Task: estimate the r²SCAN result for LiF (Fm-3m).
Answer: net moment 0.00 μB/atom